InGa2Sb3 [C222, #21]; PET-MAD-S 1.6+D3(BJ) (machine-learned potential) (remark: without LO-TO splitting); highest Γ-point phonon frequency 214 cm^-1
akimotoite (MgSiO3) [R-3], Mg on Si's site; r2SCAN with HSE06 band edges (remark: further charges may be stable); E_ZPL (electron capture, initial charge -1) 5.20 eV; lattice relaxation energy for electron capture by the -1 charge state 1.61 eV; avg. phonon energy (e⁻ capture at q = -1) 85 meV; lower-bound estimate of the Huang–Rhys parameter S for electron trapping in charge state -1 18.8; classical barrier height Eb for radiationless electron capture at defect charge -1 2.01 eV; peak emission energy Eem for electron capture at charge -1 (if radiative) 3.60 eV
GeAsTe3 [P-31m, #162], electrons; r2SCAN + spin-orbit coupling (remark: The undoped crystal's own electrons and holes change the coefficient by 10 μV/K or more up to 10¹⁸ per cm³ at 600 K and up to 10¹⁹ at 900 K, and the second set's often at heavier doping and lower temperature too. Those values hang on the gap, and on giving electrons and holes the same relaxation time. r2SCAN usually makes a gap too narrow. HSE06 gives these bands a gap of 0.53 eV); maximum power factor divided by relaxation time at 300 K with a Seebeck coefficient magnitude of at least 100 μV/K 4.4 ×10¹⁰ W/(m K² s); maximum power factor divided by relaxation time at 600 K with a Seebeck coefficient magnitude of at least 100 μV/K 25 ×10¹⁰ W/(m K² s)
MgMoO4(010) [C2/m] on a CuInS2(101) [I-42d] substrate; r2SCAN+rVV10; work of separation 0.372 J/m2; minimum distance across the interface d_min 2.23 Å; interface dipole potential step ΔV -0.560 eV
Sc3PbC [Pm-3m, #221]; r2SCAN+rVV10; net spin moment 0.0 Bohr magnetons per atom
AlF3 [Cmmm, #65]; hybrid DFT (HSE06); calculated VBM–CBM gap 10.1 eV [measured: AlF3 (R-3c): band gap = 11.0 eV (approximate value)]
KMgF3(100) [Pm-3m] on a GeO2(100) [P42/mnm] substrate; r2SCAN+rVV10; work of separation 0.305 J/m2; minimum distance across the interface d_min 2.37 Å; interface dipole potential step ΔV 0.0572 eV
Ba2In2Ge [C2/m, #12]; DFT (r2SCAN); average partial charge on barium by Bader partitioning 1.20 e; average partial charge on indium by Bader partitioning -0.65 e; average partial charge on germanium by Bader partitioning -1.11 e
SrMgAlSn2 [I-4m2, #119]; DFT (r2SCAN); mean ε2 over 800–2500 nm (interband only, no Drude term) 16
Se2S [C2, #5], biaxially strained by -0.5% in the (010) plane; r2SCAN+D3(BJ) (remark: doubtful: it relaxed to a cell whose proportions differ from the given one's by over 8%); lowest zone-center optical phonon frequency (negative if imaginary) 110.4 cm^-1
SnO2(100) [P42/mnm] on a ThCu2P2(10-11) [P-3m1] substrate; r2SCAN+rVV10; work of separation 1.29 J/m2; minimum distance across the interface d_min 2.04 Å; interface dipole potential step ΔV 2.16 eV
Cu2CdSnS4 [Pmn21]; DFT (r2SCAN); second-order elastic constant C11 110 GPa; second-order elastic constant C12 56.0 GPa; second-order elastic constant C13 45.1 GPa; second-order elastic constant C22 104 GPa; second-order elastic constant C23 46.5 GPa; second-order elastic constant C33 131 GPa